First-principles data

Task: estimate the r2SCAN+U result for MgFe(SeO4)2 (#119).
Answer: highest phonon frequency 963 cm-1, highest longitudinal phonon frequency at gamma 957 cm-1, mean phonon frequency 386 cm-1, Debye temperature of the mean phonon frequency 741 K, widest phonon gap 320 cm-1 and zero point energy 71.8 meV/atom

Q: What does DFT-r2SCAN give for B2 PdCu (Pm-3m)?
A: The highest phonon frequency is 236 cm-1, the mean phonon frequency is 154 cm-1, the Debye temperature of the mean phonon frequency is 294 K, the widest phonon gap is 0 cm-1, the zero point energy is 28.5 meV/atom and the isochoric specific heat at 298 K is 0.279 J/(g K).

Q: What does DFT-r2SCAN give for Y3ScO6 (#206)?
A: The highest phonon frequency is 634 cm-1, the highest longitudinal phonon frequency at gamma is 634 cm-1, the mean phonon frequency is 331 cm-1, the Debye temperature of the mean phonon frequency is 636 K, the widest phonon gap is 25 cm-1 and the zero point energy is 61.6 meV/atom.

Q: What does r2SCAN+rVV10 give for C4H12N2S2Zn (C2/c)?
A: The highest phonon frequency is 3386 cm-1, the highest longitudinal phonon frequency at gamma is 3386 cm-1, the mean phonon frequency is 1216 cm-1, the Debye temperature of the mean phonon frequency is 2333 K, the widest phonon gap is 1327 cm-1 and the zero point energy is 226.2 meV/atom.